formula; symmetry; system; method; remark; substitution energy [eV]
TlAgNa2F6; #146; In_Tl, 1/4 substitution; r2SCAN; doubtful; -3.23
Pd2In3; P-3m1; Cd substituting for In (6-fold site), 1 in 18; PET-OMAD-S (machine-learned potential); -; 0.20
Pd6CuIn; P4/mmm; Pt substituting for Pd (next to 2 Cu, 2 In and 8 Pd), 1 in 24; HSE06; -; 0.12
Mg3BN3; P4/mmm; Sb substituting for B, 1 in 8; PET-OMat-S (machine-learned potential); -; 5.81
L12 Fe3Ga; Pm-3m; Mo substituting for Ga, 1 in 8; PET-OMat-S (machine-learned potential); -; 1.26
Ru3Mn3V2; #160; Ag_Ru (site 2 of 3), 1/12 substitution; r2SCAN; doubtful; 1.78
SrTeO3; #14; Ga_Te, 1/8 substitution; PBEsol; -; 0.60
Cu3Pd13; #38; Li_Pd (site 3 of 7), 1/26 substitution; PET-OMat-S (machine-learned potential); -; -0.98
MgCdSSe; Pm; Br substituting for S (next to 3 Cd and 1 Mg), 1 in 8; r2SCAN+D4; -; 1.39
Pt2RbSe3; #166; P_Se, 1/12 substitution; r2SCAN; -; 0.79
MnInCu2Se4; #121; Zn_In, 1/4 substitution; PBEsol; -; 0.17
PdMoTi2; #123; vanadium substituting for Mo, 1/8 substitution; PBEsol; -; 0.33